Calculations on In5P2As2Sb in Cm (+0.8% uniaxial strain along [100]) with DFT-PBEsol (remark: without LO-TO splitting) yield a highest-frequency Γ mode without LO–TO splitting of 308 cm-1.